Calculated properties

tetragonal ScRh2PdB [P4/mmm]; DFT (r2SCAN); mean Bader basin volume (Sc) 10.5 Å³; mean Bader basin volume (Rh) 17.9 Å³; mean Bader basin volume (Pd) 17.3 Å³; mean Bader basin volume (B) 6.1 Å³
orthorhombic La5AuSn2 [Pbam]; DFT (r2SCAN); mean Bader basin volume (La) 27.5 Å³; mean Bader basin volume (Au) 39.7 Å³; mean Bader basin volume (Sn) 44.2 Å³
orthorhombic YSc2PtGa3Ge2 [Amm2]; DFT (r2SCAN); mean Bader basin volume (Y) 15.3 Å³; mean Bader basin volume (Sc) 11.9 Å³; mean Bader basin volume (Pt) 24.6 Å³; mean Bader basin volume (Ga) 16.8 Å³; mean Bader basin volume (Ge) 25.3 Å³
tetragonal Fr4KF5 [I4/m]; DFT (r2SCAN); mean Bader basin volume (Fr) 39.5 Å³; mean Bader basin volume (K) 21.6 Å³; mean Bader basin volume (F) 18.5 Å³
orthorhombic Ag2SnTe2S [Cmc21]; r²SCAN+rVV10; mean Bader basin volume (Ag) 24.2 Å³; mean Bader basin volume (Sn) 23.4 Å³; mean Bader basin volume (Te) 38.8 Å³; mean Bader basin volume (S) 27.8 Å³
monoclinic Ca5Ti2N6 [C2/c]; DFT (r2SCAN); mean Bader basin volume (Ca) 13.6 Å³; mean Bader basin volume (Ti) 8.8 Å³; mean Bader basin volume (N) 20.3 Å³
triclinic C22H8F14N2O4 [P-1]; r²SCAN+rVV10; mean Bader basin volume (C) 7.3 Å³; mean Bader basin volume (H) 5.8 Å³; mean Bader basin volume (O) 17.3 Å³; mean Bader basin volume (N) 11.0 Å³; mean Bader basin volume (F) 14.1 Å³
monoclinic NpHCl5 [C2/c]; r²SCAN+rVV10; mean Bader basin volume (Np) 18.7 Å³; mean Bader basin volume (H) 2.6 Å³; mean Bader basin volume (Cl) 32.0 Å³
monoclinic Sc3TaNb2C6 [C2/m]; DFT (r2SCAN); mean Bader basin volume (Sc) 9.0 Å³; mean Bader basin volume (Ta) 10.9 Å³; mean Bader basin volume (Nb) 10.9 Å³; mean Bader basin volume (C) 13.6 Å³
Ni2FeS4 [Imma]; DFT (r2SCAN); mean Bader basin volume (Ni) 10.8 Å³; mean Bader basin volume (Fe) 8.9 Å³; mean Bader basin volume (S) 18.2 Å³
Sr3Rh2Zn9 [Immm]; DFT (r2SCAN); mean Bader basin volume (Sr) 18.8 Å³; mean Bader basin volume (Rh) 21.4 Å³; mean Bader basin volume (Zn) 19.6 Å³
cubic PdCuZnIn [F-43m]; DFT (r2SCAN); mean Bader basin volume (Pd) 18.2 Å³; mean Bader basin volume (Cu) 13.6 Å³; mean Bader basin volume (Zn) 12.9 Å³; mean Bader basin volume (In) 16.1 Å³
monoclinic K3NdTb2S6 [C2/m]; r²SCAN+rVV10; mean Bader basin volume (K) 20.8 Å³; mean Bader basin volume (Nd) 19.0 Å³; mean Bader basin volume (Tb) 16.3 Å³; mean Bader basin volume (S) 33.5 Å³
hexagonal Gd10Si8O3 [P6/mmm]; DFT (r2SCAN); mean Bader basin volume (Gd) 17.9 Å³; mean Bader basin volume (Si) 25.8 Å³; mean Bader basin volume (O) 13.2 Å³
La2CoAuN [P4/mmm]; DFT (r2SCAN); mean Bader basin volume (La) 21.4 Å³; mean Bader basin volume (Co) 16.8 Å³; mean Bader basin volume (Au) 30.3 Å³; mean Bader basin volume (N) 12.5 Å³
rhombohedral Ca2Cu15Al2 [R-3m]; DFT (r2SCAN); mean Bader basin volume (Ca) 13.0 Å³; mean Bader basin volume (Cu) 14.4 Å³; mean Bader basin volume (Al) 10.7 Å³